formula	space group	theory	remark	formation energy [eV/atom]
Ir2Ni4In2BC	I4/mmm	RPA@r²SCAN	-	-0.1
TiAu6Ag	C2/m	DFT (PBEsol)	-	-0.2
intermetallic LaRhPdIn	#187	DFT (r2SCAN)	-	-0.8
potassium lead lanthanum selenide (KPb2LaSe4)	#10	r²SCAN+rVV10	-	-1.3
Ag3PSe4	#31	rVV10	doubtful: it includes the strain energy of another functional's geometry	0.0
RbSb(AsO4)2	P-3	DFT (r2SCAN)	-	-1.5
vanadium tungsten boride (VWB4)	#51	DFT (PBEsol)	-	-0.5
molybdenum platinum sulfide (MoPt3S8)	#12	vdW-DF-C09	not the ground state; doubtful: it includes the strain energy of another functional's geometry	-0.5